Within r2SCAN, Zn3Sn2O7 (space group Cmc21) is found to have a strongest infrared line wavenumber of 429 cm^-1, a highest infrared intensity among the vibrational modes of 1613 km/mol, a total infrared intensity of 7815 km/mol and a highest polar LO phonon frequency of 710 cm^-1.
Within r2SCAN+U, FeZr3F15 (space group R-3c) is found to have a fully spin-polarised energy range at the top of the valence band of 0.20 eV and an absolute difference between majority- and minority-spin CBM energies of 1.85 eV.
Sr2N (space group R-3m, No. 166) was studied in optB88-vdW (remark: doubtful: it includes the strain energy of another functional's geometry), where its heat of formation equals -0.75 eV atom⁻¹.
Within r2SCAN+U shifted to the HSE06 gap, SrFeSbO5 (space group C2/c) is found to have a refractive index at 589 nm at 28° to the c axis of 1.90, a n (λ = 589 nm, E at 51° to a) of 1.94 and a RI at 589 nm (along b) of 1.98.
Within r2SCAN, Sr3SbBr3 (space group Pmma, No. 51) is found to have a magnetization M of 0.00 μB/atom.
RuCo3 (space group P-6m2, No. 187) was studied in r2SCAN (remark: Frozen waves, with the older PAW data and other k-points and smearing, don't reproduce the mode at 144 cm⁻¹, so its frequency and any shift are doubtful), where its volumetric elastic modulus equals 242 GPa.
Mn3TeO6 (space group R-3, No. 148) was studied in r2SCAN, where its highest magnetic moment on any atom equals 4.12 μB, its spontaneous magnetization equals 0.00 T and its ferromagnetic stabilization energy relative to the lowest competing magnetic order equals -29 meV per magnetic atom.
AlIn3Au12 (space group P4/mmm, No. 123) was studied in r2SCAN, where its ε1 at 633 nm equals -14 and its ε″(633 nm) equals 11.
Within the RPA on formation and cohesion (on r2SCAN's orbitals), monoclinic ScOF is found to have an ACFDT-RPA formation energy of -4.03 eV atom⁻¹ and a RPA atomization energy per atom of 6.40 eV atom⁻¹.
SrPdSnGe2 (space group I4mm) was studied in r2SCAN, where its heat of formation equals -0.54 eV atom⁻¹.
Within r2SCAN+U, NiGeB2O6 (space group R-3, No. 148) (remark: without LO-TO splitting) is found to have a top zone-centre optical mode of 1253 cm^-1.
GaK2I3 (space group Immm, No. 71) was studied in r2SCAN+rVV10, where its heat of formation equals -1.20 eV atom⁻¹.
Within HSE06, BiTl3O3 (space group P2_1/m, No. 11) is found to have a calculated minimum direct band gap of 1.69 eV, a calculated Eg (with SOC) of 1.51 eV and a calculated Eg^dir (with SOC) of 1.59 eV.
LiLa4CuO8 (space group Cmmm) was studied in r2SCAN, where its E_above_hull equals 0.0 meV per atom, its cohesive energy equals 6.17 eV atom⁻¹ and its ρ equals 6.85 g/cc.
Within r2SCAN+U, WFe2O6 (space group Pnnm, No. 58) is found to have a G of 68.8 GPa, a Young modulus of 177 GPa, a negative ratio of transverse to axial strain of 0.29, a ρ of 6.37 g/cc, an inverse volume compressibility of 125 GPa and a universal anisotropy index A^U of 0.78.
IrRuSr2Si2 (space group P-4m2, No. 115) was studied in r2SCAN, where its C11 equals 162 GPa, its C12 equals 43.6 GPa, its C13 equals 14.9 GPa, its C33 equals 23.5 GPa, its C44 equals 22.3 GPa and its C66 equals 78.1 GPa.
Within AMSET (on r2SCAN's bands), AlGaN2 (space group Pmn2_1, No. 31) (wavelength: 248, thickness: 2000, diameter: 50, bias: 3, gap: HSE06, bands: semilocal) is found to have a μe in the photodiode of 1116.2 cm²/(V s).
Within r2SCAN+rVV10, bismuth iridate (111) grown on palladium(111) is found to have an interfacial work of separation of 2.40 J/m², a closest atomic contact across the interface of 2.09 Å and a Φ(Bi2Ir2O7) − Φ(Pd) of -1.45 eV.
Ca2PdZn (space group P21/m) was studied in r2SCAN, where its average Ca Bader charge equals 1.33 e, its average Pd Bader charge equals -1.77 e and its average Zn Bader charge equals -0.88 e.
TiAgNaRb2Se4 (space group C222, No. 21) (at a pressure of 8 GPa) was studied in r2SCAN, where its lowest q = 0 optical phonon frequency ν_opt (minus sign if imaginary) equals 18.11 cm^-1, its mean high-frequency relative permittivity equals 5.245 and its mean long-wavelength refractive index equals 2.290.
PdSnTe3 (space group P21/m) was studied in r2SCAN+rVV10, where its Pd 4d orbital occupancy per atom equals 9.1, its occupied Pd 4d band center relative to the Fermi level equals -3.99 eV, its Sn 5s orbital occupancy per atom equals 1.8, its occupied Sn 5s band center relative to the Fermi level equals -6.53 eV, its Sn 5p orbital occupancy per atom equals 2.1 and its Te 5s orbital occupancy per atom equals 1.8.
Within HSE06, Ni substituting for Cu in Cu2ZnSiS2Se2 (space group C2) (1 in 8) (remark: doubtful) is found to have a calculated largest eigenvalue gap in the neighborhood of the Fermi level of 1.790 eV.
Holes in CuSrP (space group P6_3/mmc, No. 194) was studied in HSE06 with spin–orbit coupling, where its Seebeck coefficient α for a doping density of 1e+18/cm³ at room temperature equals 394 μV K⁻¹, its Seebeck coefficient α for a doping density of 1e+19/cm³ at room temperature equals 208 μV K⁻¹ and its Seebeck coefficient α for a doping density of 1e+20/cm³ at room temperature equals 69 μV K⁻¹.
BiTlO2 (space group Pm, No. 6) was studied in rev-vdW-DF2, where its heat of formation equals -0.99 eV atom⁻¹.
Within r2SCAN+rVV10, Bi4Pd4Ba3 (space group Pmmm, No. 47) is found to have a total DOS at the Fermi energy calculated with SOC of 0.32 per eV per atom.
Within r2SCAN, the (113) face of Sn2Fe4NbTi (space group P4/mmm, No. 123) is found to have an E_surf of 1.83 J/m².
Within r2SCAN, Ho2SiO4S (space group Pbcm) is found to have a Ho 5d orbital occupancy per atom of 1.3, a centre of gravity of the occupied Ho 5d states with respect to the top of the valence band of -4.92 eV, a Si 3p orbital occupancy per atom of 0.9, a centre of gravity of the occupied Si 3p states with respect to the top of the valence band of -6.93 eV, an O 2p orbital occupancy per atom of 5.0 and a centre of gravity of the occupied O 2p states with respect to the top of the valence band of -5.34 eV.
N-type carriers in PtMgBa3O6 (space group R-3c, No. 167) was studied in r2SCAN with spin–orbit coupling (remark: The electrons are so heavy that they may hop rather than move in bands, which the calculation assumes), where its Seebeck coefficient α for a doping density of 1e+18/cm³ at 600 K equals -841 μV K⁻¹, its Seebeck coefficient α for a doping density of 1e+19/cm³ at 600 K equals -642 μV K⁻¹, its Seebeck coefficient α for a doping density of 1e+20/cm³ at 600 K equals -444 μV K⁻¹ and its Seebeck coefficient α for a doping density of 1e+21/cm³ at 600 K equals -246 μV K⁻¹.
RuScHf (space group Pmmm, No. 47) was studied in PBEsol+DMFT, where its highest long-lived on-site d-electron moment in the paramagnetic (PM) phase equals 0.025 μB, its largest instantaneous d-shell magnetic moment equals 1.445 μB and its quasiparticle mass renormalization equals 1.024.
Si5Se6 (space group C2/m, No. 12) was studied in MACE-MPA-0 (machine-learned potential), where its heat of formation equals -0.05 eV atom⁻¹.
N-type carriers in CdBa2As2 (space group Cmc2_1, No. 36) was studied in HSE06 with spin–orbit coupling, where its Seebeck coefficient α for a doping density of 1e+18/cm³ at 900 K equals -436 μV K⁻¹, its Seebeck coefficient α for a doping density of 1e+19/cm³ at 900 K equals -249 μV K⁻¹ and its Seebeck coefficient α for a doping density of 1e+20/cm³ at 900 K equals -118 μV K⁻¹.
SrMgTiPt2 (space group I-4m2) was studied in r2SCAN, where its N(EF) equals 0.78 per eV per atom.